Simulation summary

PET-OMat-S (machine-learned potential) predicts that Hf$_{2}$TiNi in P4/mmm has a unit cell volume of 71.02 Å³ and a number of formula units Z of 1.
MACE-MPA-0 (machine-learned potential) gives InB$_{5}$N$_{6}$ in P3m1 a unit cell volume of 88.31 Å³ and a number of formula units Z of 1.
DFT-PBE predicts that BaMgPt$_{6}$O$_{8}$ in Pm-3 has a conventional cell volume of 203.4 Å³, a number of atoms in the cell of 16 and a volume per atom of 12.71 Å³.
SevenNet-l3i5 (machine-learned potential) predicts that Mg$_{2}$Sc$_{2}$O$_{5}$ in P6$_{3}$/mmc has a unit cell volume (18 atoms) of 225.4 Å³ and a volume per atom of 12.52 Å³.
r²SCAN+rVV10 gives fluorite-type plumbous fluoride a cell volume V of 204.8 Å³ and a number of atoms in the cell of 12.
HISS gives Y$_{3}$Sc$_{3}$AsS$_{5}$ in Cm a conventional cell volume (24 atoms) of 472.7 Å³ and a volume per atom of 19.69 Å³.
DFT (LDA) gives magnesium aluminium oxide spinel a volume of the unit cell (Z = 8) of 516.4 Å³.
r²SCAN+D4 predicts that ScCl3 in P63/mmc has a cell volume V of 240.8 Å³ and a number of formula units Z of 2.